DFT results

| crystal | space group | theory | result |
|---|---|---|---|
| Sc6GeSi2S3 | C2/m, No. 12 | DFT (r2SCAN) | unscreened plasma energy of free electrons 2.96 eV; least unscreened plasma energy over polarisations 2.49 eV; lowest plasmon 17.70 eV; sunlight absorbed by an opaque piece 54 %; daylight through a 10 nm film 34 %; width of hyperbolic range 0.00 eV |
| PaTc2Ga | P4/mmm, No. 123 | DFT (r2SCAN) | unscreened plasma energy of free electrons 5.96 eV; least unscreened plasma energy over polarisations 5.64 eV; lowest plasmon 16.41 eV; sunlight absorbed by an opaque piece 40 %; daylight through a 10 nm film 17 %; width of hyperbolic range 0.00 eV |
| GaSn4Te5 | Immm, No. 71 | r²SCAN+rVV10 | unscreened plasma energy of free electrons 3.88 eV; lowest plasmon 14.93 eV; plasmonic quality −ε1/ε2 at 633 nm 0.50; sunlight absorbed by an opaque piece 35 %; daylight through a 10 nm film 13 %; width of hyperbolic range 0.00 eV |
| Pt3In7 | Im-3m, No. 229 | DFT (r2SCAN) | unscreened plasma energy of free electrons 4.68 eV; lowest plasmon 12.49 eV; plasmonic quality −ε1/ε2 at 633 nm 0.05; sunlight absorbed by an opaque piece 39 %; daylight through a 10 nm film 18 %; mean interband ε2 from 800 to 2500 nm 31 |